SevenNet-0 (machine-learned potential) run on Ta3Re7 (P3m1, No. 156) finished: unit-cell volume = 160.8 Å³, number of formula units Z = 1
r2SCAN+rVV10 run on BaInGa3 (I-4m2) finished: cell volume V (Z = 2) = 237.7 Å³, volume per atom = 23.77 Å³
r²SCAN run on NaAgSc2O4 (R-3m, No. 166) finished: cell volume V (hexagonal axes) = 290.2 Å³, number of formula units Z = 3
LDA run on Y2Si3Al3 (Pmmm, No. 47) finished: volume of the conventional unit cell = 139.9 Å³, number of formula units Z = 1
vdW-DF-cx run on Cu2Ag (I4/mmm, No. 139) finished: volume of the unit cell = 80.18 Å³, number of formula units Z = 2
r²SCAN run on Zn18NbW17N36 (P-6m2) finished: unit-cell volume = 709.9 Å³, number of atoms in the cell = 72
LDA run on AlBNP (P-6m2, No. 187) finished: conventional cell volume (Z = 1) = 60.39 Å³
PET-MAD-S 1.6 (machine-learned potential) run on HgCd3S4 (R3m) finished: unit cell volume (hexagonal axes) = 613.6 Å³, number of formula units Z = 3